First-principles data

Q: What does WC give for CsCdTlF4 [I4mm]?
A: The cell volume is 277.7 Å³, the number of atoms in the cell is 14 and the volume per atom is 19.83 Å³.

Q: What does HSE06 give for Ca3SnH2 [Cmcm, No. 63]?
A: The cell volume (Z = 4) is 529.7 Å³.

Task: estimate the HSE06 result for Ti2MnTl [P4/mmm, No. 123] (remark: doubtful: it relaxed to a cell whose proportions differ from the given one's by over 8%).
Answer: cell volume (Z = 1) 64.32 Å³

Task: estimate the PBEsol result for Pb6S5Se [C2/m, No. 12].
Answer: cell volume 629.6 Å³, number of atoms in the cell 24 and volume per atom 26.23 Å³

Q: What does r2SCAN+rVV10 give for Ag2HgSnTe4 [I-42m, No. 121]?
A: The cell volume (16 atoms) is 533.1 Å³.

Q: What does HSE06 give for TiWC [P31m, No. 157]?
A: The cell volume is 110.9 Å³ and the number of formula units Z is 3.

Task: estimate the r²SCAN result for TaTi7N4 [P3m1, No. 156].
Answer: cell volume (12 atoms) 149.6 Å³

Task: estimate the SevenNet-0 (machine-learned potential) result for Ta2Ru4CuNi [P4/mmm, No. 123].
Answer: cell volume (8 atoms) 115.1 Å³

Task: estimate the HSE06 result for Be5Se3S2 [Cmc21, No. 36].
Answer: cell volume 636.8 Å³ and number of formula units Z 4

Q: What does r²SCAN give for RbLiRuF6 [P312, No. 149]?
A: The cell volume is 147.1 Å³, the number of formula units Z is 1 and the volume per atom is 16.35 Å³.

Q: What does r2SCAN-L give for ruthenium sesquisilicide (Ru2Si3) [Pbcn, No. 60]?
A: The cell volume is 556.4 Å³ and the number of formula units Z is 8.

Task: estimate the PBE+D3(BJ) result for Bi2Sb2S3Te3 [Cm].
Answer: cell volume 572.9 Å³ and number of atoms in the cell 20

Q: What does PBE give for MnNbO4 [I41md, No. 109]?
A: The cell volume is 272.2 Å³, the number of atoms in the cell is 24 and the volume per atom is 11.34 Å³.

Task: estimate the r²SCAN result for NaBiO2 [R-3m, No. 166].
Answer: cell volume (hexagonal axes, 12 atoms) 179.9 Å³

Q: What does PBE+U give for Cr5Fe6AlO16 [Cm, No. 8]?
A: The cell volume is 617.7 Å³ and the number of formula units Z is 2.

Task: estimate the r²SCAN result for La2O(O2)2 [C2/c, No. 15].
Answer: cell volume (28 atoms) 399.8 Å³ and volume per atom 14.28 Å³

Q: What does r²SCAN give for NaTlO2 [R-3m, No. 166]?
A: The cell volume (hexagonal axes) is 160.9 Å³ and the number of atoms in the cell is 12.

Task: estimate the r²SCAN result for YCu2PuO2S2 [P4mm, No. 99].
Answer: cell volume (8 atoms) 123.8 Å³

Q: What does r2SCAN+rVV10 give for C8H6O2N2S4 [P-1]?
A: The cell volume (Z = 1) is 264.9 Å³.

Q: What does r²SCAN give for Zr2Fe7 [C2/m, No. 12]?
A: The cell volume (18 atoms) is 252.2 Å³.

Task: estimate the PBE result for WO2Se [P4/mmm, No. 123].
Answer: cell volume (4 atoms) 73.23 Å³

Task: estimate the HSE06 result for ordered Mg0.25Cd0.75Te [P3m1, No. 156].
Answer: cell volume (8 atoms) 279.8 Å³

Task: estimate the r²SCAN result for CaIrGa [Imma, No. 74].
Answer: cell volume (Z = 4) 217.2 Å³ and volume per atom 18.10 Å³

Task: estimate the optB86b-vdW result for rutile SnO2 [P42/mnm].
Answer: cell volume 73.98 Å³ and number of atoms in the cell 6

Q: What does PBE+D3(BJ) give for wurtzite zinc selenide [P63mc, No. 186]?
A: The cell volume (Z = 2) is 90.51 Å³.

Task: estimate the PBE result for GdYAl2O6 [R32].
Answer: cell volume (hexagonal axes, 30 atoms) 314.0 Å³

Q: What does r²SCAN give for SrCdGe2As4 [P1, No. 1]?
A: The cell volume is 617.0 Å³, the number of formula units Z is 3 and the volume per atom is 25.71 Å³.

Q: What does PBEsol give for calcium orthostannate (Ca2SnO4) [I4/mmm, No. 139]?
A: The cell volume (Z = 2) is 191.4 Å³ and the volume per atom is 13.67 Å³.

Task: estimate the r²SCAN result for La4Co3O9 [Pnma].
Answer: cell volume 873.0 Å³ and number of atoms in the cell 64

Task: estimate the PBE result for delta-tungsten mononitride [P-6m2, No. 187].
Answer: cell volume 20.75 Å³ and number of atoms in the cell 2

Q: What does PET-MAD-S 1.6+D3(BJ) (machine-learned potential) give for SrH2SeS [P3m1]?
A: The cell volume (5 atoms) is 114.3 Å³ and the volume per atom is 22.86 Å³.

Q: What does r²SCAN give for fluorite-type LaH2 [Fm-3m]?
A: The cell volume (12 atoms) is 181.2 Å³.